Calculated properties

Task: estimate the r²SCAN result for the rubidium beryllium titanium sulfide RbBeTiS₃ (Cmcm).
Answer: computed E_g (insulating spin channel) 2.07 eV

Task: estimate the r²SCAN result for the barium tungsten oxide BaWO₄ (I4₁/amd).
Answer: minimum W–O interatomic distance 1.78 angstrom and minimum Ba–O interatomic distance 2.70 angstrom